Crystal	Space group	Functional	V_zz(Si) [×10²¹ V/m²]	Electric field gradient asymmetry η at the silicon nucleus
SrRuIrSi2	I-4m2	r2SCAN meta-GGA	2.96	0.21